Q: What does DFT-PBEsol give for vacancy-ordered double perovskite rubidium hexachlorostannate (at 2 GPa)?
A: The lowest optical-branch frequency at the BZ center (negative for an imaginary mode) is 39.58 cm-1.

Q: What does r²SCAN+rVV10 give for orthorhombic Na₂SnAs₂ (Cmc2₁, orthorhombic)?
A: The E_hull (compound itself excluded from the hull) is 35 meV per atom.

Q: What does DFT (r2SCAN) give for trigonal TlLu₂AsSe₂ (P-3m1, trigonal)?
A: The mean atomic volume is 26 Å3/atom.

Task: estimate the r²SCAN+U result for triclinic BaYFe₄O₈ (P1, triclinic).
Answer: mean atomic volume 14 Å3/atom